Simulation summary

hexagonal Ta5Si3N (space group P63/mcm); r²SCAN; energy above hull (E_hull): 57 meV atom⁻¹; atomization energy per atom: 7.26 eV/atom; D(E_F): 0.33 per eV per atom; unrenormalized Sommerfeld coefficient γ_0: 7.02 mJ/(mol K²); crystal density: 12.93 g/cc; SOC-corrected formation energy: -0.749 eV/atom
SrNiIn6 (space group P4/mmm); r²SCAN; energy above hull (E_hull): 25 meV atom⁻¹; atomization energy per atom: 2.91 eV/atom; D(E_F): 0.34 per eV per atom; unrenormalized Sommerfeld coefficient γ_0: 6.32 mJ/(mol K²); crystal density: 6.96 g/cc
tetragonal Zn3Ca5 (space group I4/mcm); r²SCAN; energy above hull (E_hull): 0.0 meV atom⁻¹; atomization energy per atom: 2.05 eV/atom; D(E_F): 0.89 per eV per atom; unrenormalized Sommerfeld coefficient γ_0: 16.80 mJ/(mol K²); crystal density: 2.80 g/cc
Mg14InGa (space group P4/mmm); r²SCAN; energy above hull (E_hull): 26 meV atom⁻¹; atomization energy per atom: 1.86 eV/atom; D(E_F): 0.40 per eV per atom; unrenormalized Sommerfeld coefficient γ_0: 15.2 mJ/(mol K²); crystal density: 2.48 g/cc
orthorhombic Ag3MgSr2 (space group Fmmm); r²SCAN; energy above hull (E_hull): 62 meV atom⁻¹; atomization energy per atom: 2.52 eV/atom; D(E_F): 0.53 per eV per atom; unrenormalized Sommerfeld coefficient γ_0: 7.44 mJ/(mol K²); crystal density: 5.17 g/cc
triclinic SnInZn (space group P-1); r²SCAN; energy above hull (E_hull): 108 meV atom⁻¹; atomization energy per atom: 2.27 eV/atom; D(E_F): 0.36 per eV per atom; unrenormalized Sommerfeld coefficient γ_0: 2.55 mJ/(mol K²); crystal density: 7.17 g/cc; SOC-corrected formation energy: 0.103 eV/atom
orthorhombic SnLa5 (space group Cmmm); r²SCAN; energy above hull (E_hull): 44 meV atom⁻¹; atomization energy per atom: 4.15 eV/atom; D(E_F): 1.22 per eV per atom; unrenormalized Sommerfeld coefficient γ_0: 17.22 mJ/(mol K²); crystal density: 6.60 g/cc; SOC-corrected formation energy: -0.326 eV/atom
monoclinic PdNi3TiZrHfAs4 (space group Pm); r²SCAN; energy above hull (E_hull): 21 meV atom⁻¹; atomization energy per atom: 5.02 eV/atom; D(E_F): 0.13 per eV per atom; unrenormalized Sommerfeld coefficient γ_0: 3.3 mJ/(mol K²); crystal density: 8.47 g/cc; SOC-corrected formation energy: -0.812 eV/atom
VMnCoPt (space group Pmmm); r²SCAN; energy above hull (E_hull): 56 meV atom⁻¹; atomization energy per atom: 4.99 eV/atom; D(E_F): 0.53 per eV per atom; unrenormalized Sommerfeld coefficient γ_0: 5.04 mJ/(mol K²); crystal density: 11.19 g/cc; SOC-corrected formation energy: -0.406 eV/atom
tetragonal GaCrMo (space group I4mm); r²SCAN; energy above hull (E_hull): 142 meV atom⁻¹; atomization energy per atom: 3.99 eV/atom; D(E_F): 0.30 per eV per atom; unrenormalized Sommerfeld coefficient γ_0: 2.10 mJ/(mol K²); crystal density: 8.46 g/cc
NiRh3Zn6 (space group P21/m); r²SCAN; energy above hull (E_hull): 35 meV atom⁻¹; atomization energy per atom: 3.35 eV/atom; D(E_F): 0.30 per eV per atom; unrenormalized Sommerfeld coefficient γ_0: 7.0 mJ/(mol K²); crystal density: 9.67 g/cc
half-Heusler PdTiSb; r²SCAN; energy above hull (E_hull): 82 meV atom⁻¹; atomization energy per atom: 4.34 eV/atom; D(E_F): 0.74 per eV per atom; unrenormalized Sommerfeld coefficient γ_0: 5.25 mJ/(mol K²); crystal density: 7.60 g/cc; SOC-corrected formation energy: -0.559 eV/atom
tetragonal Pt2BaGe2 (space group I4/mmm); r²SCAN; energy above hull (E_hull): 81 meV atom⁻¹; atomization energy per atom: 5.00 eV/atom; D(E_F): 0.44 per eV per atom; unrenormalized Sommerfeld coefficient γ_0: 5.15 mJ/(mol K²); crystal density: 10.38 g/cc; SOC-corrected formation energy: -0.746 eV/atom
orthorhombic Ti4HfN6 (space group Cmcm); r²SCAN; energy above hull (E_hull): 11 meV atom⁻¹; atomization energy per atom: 6.73 eV/atom; D(E_F): 0.33 per eV per atom; unrenormalized Sommerfeld coefficient γ_0: 8.7 mJ/(mol K²); crystal density: 6.83 g/cc; SOC-corrected formation energy: -1.832 eV/atom
monoclinic Sn2Zn2Ca (space group C2/m); r²SCAN; energy above hull (E_hull): 58 meV atom⁻¹; atomization energy per atom: 2.62 eV/atom; D(E_F): 0.09 per eV per atom; unrenormalized Sommerfeld coefficient γ_0: 1.00 mJ/(mol K²); crystal density: 5.78 g/cc; SOC-corrected formation energy: -0.312 eV/atom
tetragonal Ag2YCa (space group P4/mmm); r²SCAN; energy above hull (E_hull): 13 meV atom⁻¹; atomization energy per atom: 3.29 eV/atom; D(E_F): 0.68 per eV per atom; unrenormalized Sommerfeld coefficient γ_0: 6.40 mJ/(mol K²); crystal density: 5.83 g/cc